Simulation summary

Within DFT-r2SCAN, VO5As in No. 62 is found to have an As quadrupolar coupling constant CQ (absolute value) of 22.2 MHz and a highest As NQR frequency of 12.6 MHz. Within r²SCAN+rVV10, C8H6F3NO in P-1 is found to have a C 2p orbital occupancy per atom of 2.5, an occupied C 2p band center relative to the valence band maximum of -4.54 eV, a H 1s orbital occupancy per atom of 0.6, an occupied H 1s band center relative to the valence band maximum of -5.73 eV, an O 2p orbital occupancy per atom of 4.7 and an occupied O 2p band center relative to the valence band maximum of -2.45 eV. Zr3NbFe4 in P4/mmm was studied in DFT-r2SCAN, where its largest local spin moment inside an integration sphere equals 1.67 μ_B. monoclinic Sr2SiO4 was studied in r²SCAN, Reuss's bound at 300 K, where its Reuss bulk modulus KR at room temperature (r2SCAN) equals 86.9 GPa. the bismuth(01-12)/1L-HfSe2 contact was studied in r²SCAN+rVV10, where its work of separation without relaxation equals 0.352 J m⁻², its interfacial spacing equals 3.45 angstrom, its work function Φ of the contact equals 4.26 eV and its change in vacuum level upon adsorption of the 2D material equals 0.703 eV. GaSrPO in No. 186 (evaluated at temperature T = 600 K) was studied in DFT-r2SCAN, where its 50% thermal conductivity accumulation frequency at 100 nm grain size equals 93 1/cm and its 90% thermal conductivity accumulation frequency at 100 nm grain size equals 173 1/cm. P-type conduction in Al2Zn5S8 in No. 119 was studied in HSE06 with spin–orbit coupling, where its S at carrier concentration 1e+18 cm⁻³ and T = 600 K equals 752 μV/K, its S at carrier concentration 1e+19 cm⁻³ and T = 600 K equals 553 μV/K, its S at carrier concentration 1e+20 cm⁻³ and T = 600 K equals 357 μV/K and its S at carrier concentration 1e+21 cm⁻³ and T = 600 K equals 171 μV/K. Sn2AuCuSr in No. 119 was studied in DFT-r2SCAN, where its spectral reflectance R(λ) at 450 nm equals 54 %, its spectral reflectance R(λ) at 550 nm equals 47 %, its spectral reflectance R(λ) at 633 nm equals 43 % and its spectral reflectance R(λ) at 650 nm equals 41 %. Within TASK, ThNI in No. 129 is found to have a calculated direct gap Eg,dir of 3.713 eV. the IrGe(001) (Pnma)/boron arsenide (110) (F-43m) interface was studied in r²SCAN+rVV10, where its shortest nearest-neighbor distance across the interface equals 2.03 angstrom and its dipole-induced potential shift at the interface equals -0.46 eV. SiTeS in No. 24 was studied in RPA@r²SCAN, where its enthalpy of formation equals -0.4 eV per atom. Within DFT-r2SCAN, SnIrTm in No. 189 is found to have a bulk modulus B0 of 135 GPa. Within DFT-HSE06, AlIn2Y2N5 in No. 166 (remark: without LO-TO splitting) is found to have a top zone-centre optical mode of 660 1/cm. Tm2H4Se in No. 166 was studied in DFT-r2SCAN, where its effective mass of electrons equals 0.56 m₀. Within DFT-HSE06, the (110) surface of Mo2CaSrO8 in No. 119 (2 O termination above SrMo, from the bulk band edges) is found to have a surface electron affinity (EA) of 3.2 eV. ULaRb2Se4 in No. 10 was studied in r²SCAN+rVV10, where its effective mass of electrons equals 0.63 m₀.